First-principles data

ytterbium vanadate (I41/amd, No. 141) by r²SCAN -> field gradient Vzz (V) -3.78 ×10²¹ V/m², field gradient's asymmetry (V) 0.10, quadrupole coupling size (V) 4.75 MHz, highest NQR line (V) 1.02 MHz, field gradient Vzz (O) 2.05 ×10²¹ V/m², field gradient's asymmetry (O) 0.85
SSeSn4Te2 (P2/m, No. 10) by r2SCAN+rVV10 -> field gradient Vzz (Se) -5.55 ×10²¹ V/m², field gradient's asymmetry (Se) 0.26, field gradient Vzz (S) -2.05 ×10²¹ V/m², field gradient's asymmetry (S) 0.22, quadrupole coupling size (S) 3.43 MHz, highest NQR line (S) 1.73 MHz
Ga2Sc2Sn (P4/mbm, No. 127) by r²SCAN -> field gradient Vzz (Sc) -2.89 ×10²¹ V/m², field gradient's asymmetry (Sc) 0.93, quadrupole coupling size (Sc) 15.4 MHz, highest NQR line (Sc) 2.99 MHz, field gradient Vzz (Ga) -6.84 ×10²¹ V/m², field gradient's asymmetry (Ga) 0.79
F12SrV2 (P-4m2, No. 115) by r2SCAN+rVV10 -> field gradient Vzz (Sr) 1.97 ×10²¹ V/m², field gradient's asymmetry (Sr) 0.00, quadrupole coupling size (Sr) 14.5 MHz, highest NQR line (Sr) 2.42 MHz, field gradient Vzz (V) 1.59 ×10²¹ V/m², field gradient's asymmetry (V) 0.99
GaInRh4Sc2 (P4/mmm, No. 123) by r²SCAN -> field gradient Vzz (Ga) -0.23 ×10²¹ V/m², field gradient's asymmetry (Ga) 0.00, quadrupole coupling size (Ga) 0.965 MHz, highest NQR line (Ga) 0.483 MHz
SrLaAgSe3 (Cmcm) by r2SCAN+rVV10 -> field gradient Vzz (La) 3.02 ×10²¹ V/m², field gradient's asymmetry (La) 0.39, quadrupole coupling size (La) 15.0 MHz, highest NQR line (La) 3.17 MHz
Ca2O8Ta2V (C2/c, No. 15) by r2SCAN+U -> field gradient Vzz (Ca) 4.39 ×10²¹ V/m², field gradient's asymmetry (Ca) 0.74, quadrupole coupling size (Ca) 4.33 MHz, highest NQR line (Ca) 0.873 MHz, field gradient Vzz (Ta) 6.53 ×10²¹ V/m², field gradient's asymmetry (Ta) 0.64
H6I2MnN2 (C2/m, No. 12) by r2SCAN+U+rVV10 -> field gradient Vzz (Mn) -10.1 ×10²¹ V/m², field gradient's asymmetry (Mn) 0.02, quadrupole coupling size (Mn) 80.5 MHz, highest NQR line (Mn) 24.1 MHz, field gradient Vzz (N) -5.58 ×10²¹ V/m², field gradient's asymmetry (N) 0.03
Na4NpSb3Te8 (R-3m, No. 166) by r2SCAN+rVV10 -> field gradient Vzz (Sb) 2.35 ×10²¹ V/m², field gradient's asymmetry (Sb) 0.88, quadrupole coupling size (Sb) 30.9 MHz, highest NQR line (Sb) 8.33 MHz
As2BaCoRu (I-4m2, No. 119) by r²SCAN -> field gradient Vzz (Ba) -10.2 ×10²¹ V/m², field gradient's asymmetry (Ba) 0.00, quadrupole coupling size (Ba) 58.2 MHz, highest NQR line (Ba) 29.1 MHz, field gradient Vzz (Co) -1.19 ×10²¹ V/m², field gradient's asymmetry (Co) 0.00
IrNiPu (Imma, No. 74) by r²SCAN -> field gradient Vzz (Ni) -2.40 ×10²¹ V/m², field gradient's asymmetry (Ni) 0.78, quadrupole coupling size (Ni) 9.39 MHz, highest NQR line (Ni) 5.15 MHz
F6InNaW (P-31c, No. 163) by r2SCAN+U -> field gradient Vzz (Na) 0.38 ×10²¹ V/m², field gradient's asymmetry (Na) 0.00, quadrupole coupling size (Na) 0.943 MHz, highest NQR line (Na) 0.472 MHz, field gradient Vzz (In) -1.50 ×10²¹ V/m², field gradient's asymmetry (In) 0.00